Calculated properties

formula & space group & functional & maximum altermagnetic splitting ΔE$_{max}$ [eV] & mean altermagnetic band splitting [eV] & energy gain of the most stable altermagnetic configuration over the lowest non-altermagnetic one [meV per magnetic atom] \\
\hline
monoclinic VFe$_{2}$O$_{5}$ & C2/c & r2SCAN+U & 0.45 & 0.165 & 19.5 \\